Computed values

DFT-r2SCAN predicts that CeMnNi4 in F-43m has a cell volume (24 atoms) of 330.5 Å³.
DFT-PBEsol predicts that tetragonal Co2Ga3V in P4/mmm has a cell volume of 73.02 Å³, a number of formula units Z of 1 and a volume per atom of 12.17 Å³.